Calculated properties

[DFT-r2SCAN] AlNbRh2 (P4/mmm), on the lattice of MoRh2Al: resistivity ρ at 300 K = 9 uOhm cm
[DFT-r2SCAN] AlNiSc (P-62m): resistivity ρ at 300 K = 36 uOhm cm
[DFT-r2SCAN] Th3P4-type La3Te4: resistivity ρ at 300 K = 260 uOhm cm; vs measured: resistivity = 250 μΩ cm (300 K)
[DFT-r2SCAN] N2Y3 (P-3m1): resistivity ρ at 300 K = 29 uOhm cm
[DFT-PBEsol] Hf2Ti2CN (Cmmm): resistivity ρ at 300 K = 26 uOhm cm
[DFT-PBEsol] TiTaNbIr (F-43m): resistivity ρ at 300 K = 16 uOhm cm
[DFT-r2SCAN] Al2Pt5Y (I4/mmm): resistivity ρ at 300 K = 10 uOhm cm
[DFT-r2SCAN] C2GaMgV4 (P-6m2): resistivity ρ at 300 K = 42 uOhm cm
[DFT-PBEsol] CuHfZr (I4mm): resistivity ρ at 300 K = 27 uOhm cm
[PBEsol+SOC] O12Sr3Ta4 (Im-3): resistivity ρ at 300 K = 15 uOhm cm
[DFT-r2SCAN] nickel disilicide (NiSi2) (I4/mcm): resistivity ρ at 300 K = 14 uOhm cm; vs measured: NiSi2 (Fm-3m): resistivity = 50 μΩ cm
[DFT-r2SCAN] CNb2SeTe (P3m1): resistivity ρ at 300 K = 100 uOhm cm
[DFT-r2SCAN] CuMg4Zn (I422): resistivity ρ at 300 K = 6 uOhm cm
[DFT-r2SCAN] BaCa (P63/mmc): resistivity ρ at 300 K = 62 uOhm cm
[DFT-r2SCAN] BaIrNiZn (R3m): resistivity ρ at 300 K = 33 uOhm cm
[DFT-PBEsol] Nb2Si6Ti (C222): resistivity ρ at 300 K = 15 uOhm cm